Simulation summary

Ti3C2O (space group P63/mmc, hexagonal) by DFT (r2SCAN) -> volume of the conventional unit cell 121.7 Å³, number of formula units Z 2
CuBa2O2Cl (space group R-3m, rhombohedral) by DFT (r2SCAN) -> volume of the conventional unit cell (hexagonal axes, 18 atoms) 451.1 Å³
Fe7Zr3B2 (space group R-3m, rhombohedral) by DFT (r2SCAN) -> volume of the conventional unit cell (hexagonal axes) 465.1 Å³, number of atoms in the cell 36
Ru2SrB2 (space group I4/mmm, tetragonal) by DFT (r2SCAN) -> volume of the conventional unit cell (Z = 2) 167.6 Å³
ZnHgTe2 (space group P-4m2, tetragonal) by PBE+D3 -> volume of the conventional unit cell 126.9 Å³, number of formula units Z 1, volume per atom 31.73 Å³
PbYbF6 (space group C2/m) by DFT (r2SCAN) -> volume of the conventional unit cell (32 atoms) 625.6 Å³
HfTiSbSe6 (space group P21/m) by r²SCAN+rVV10 -> volume of the conventional unit cell 1855 Å³, number of formula units Z 8, volume per atom 25.77 Å³
ZrSiCSn (space group P3m1) by DFT-PBEsol -> volume of the conventional unit cell (8 atoms) 153.5 Å³, volume per atom 19.18 Å³
Cu2CoLa (space group R3m, rhombohedral) by WC -> volume of the conventional unit cell (hexagonal axes, Z = 3) 205.7 Å³
MgBaS2 (space group Pmmn, orthorhombic) by DFT (LDA) -> volume of the conventional unit cell (Z = 2) 192.7 Å³, volume per atom 24.09 Å³
C18H14O2S2 (space group P-1, triclinic) by HSE06+D3 -> volume of the conventional unit cell 380.1 Å³, number of formula units Z 1
Na6ZnO4 (space group P63mc) by DFT (r2SCAN) -> volume of the conventional unit cell 284.9 Å³, number of formula units Z 2, volume per atom 12.95 Å³
Sr2YTaO6 (space group P21/c) by revPBE -> volume of the conventional unit cell (Z = 2) 293.0 Å³, volume per atom 14.65 Å³
Al3Ru2Ca (space group P4/mmm, tetragonal) by DFT (r2SCAN) -> volume of the conventional unit cell 98.43 Å³, number of atoms in the cell 6, volume per atom 16.40 Å³
Cd2Na5As3 (space group I4/mmm, tetragonal) by DFT (r2SCAN) -> volume of the conventional unit cell (20 atoms) 467.1 Å³, volume per atom 23.36 Å³
In32BP31 (space group P-43m, cubic) by r²SCAN+rVV10 -> volume of the conventional unit cell 1617 Å³, number of formula units Z 1, volume per atom 25.26 Å³
SrVO2(PO4) (space group C2) by DFT (r2SCAN) -> volume of the conventional unit cell (18 atoms) 239.6 Å³, volume per atom 13.31 Å³
TiGe (space group Cmmm, orthorhombic) by DFT (r2SCAN) -> volume of the conventional unit cell (4 atoms) 64.08 Å³
NiCo2Fe (space group P-6m2, hexagonal) by DFT-PBEsol -> volume of the conventional unit cell (4 atoms) 42.10 Å³, volume per atom 10.52 Å³
half-Heusler LiZnAs (space group F-43m) by rVV10 -> volume of the conventional unit cell 217.1 Å³, number of formula units Z 4
Ge6SnSe7 (space group I4/mmm, tetragonal) by PET-OMat-S (machine-learned potential) -> volume of the conventional unit cell (Z = 2) 675.8 Å³, volume per atom 24.14 Å³
NiNp2C2 (space group I4/mmm, tetragonal) by DFT (r2SCAN) -> volume of the conventional unit cell 152.4 Å³, number of formula units Z 2
TiPt2Ni (space group I4/mmm) by DFT (LDA) -> volume of the conventional unit cell 107.4 Å³, number of formula units Z 2
InHf3N (space group Pmmm, orthorhombic) by DFT-PBEsol -> volume of the conventional unit cell (5 atoms) 87.85 Å³, volume per atom 17.57 Å³